First-principles data

Th2Ni7 [R-3m] by r²SCAN => conventional cell volume (hexagonal axes, 54 atoms) 780.3 Å³
Ni7Pb [Fm-3m] by PET-OMat-S (machine-learned potential) => unit cell volume (Z = 4) 393.5 Å³